compound	space group	theory	unit cell volume (7 atoms) [Å³]
BaZn(BO3)F	P-6	HSE06	95.90